crystal	space group	case	method	thin-film refractive index (n) at λ = 248 nm	film k at 248 nm
silicon monotelluride (SiTe)	#160	gap: HSE06, wavelength: 248, period: 100, width: 30, height: 150	r2SCAN+rVV10, with independent particles	1.35	1.97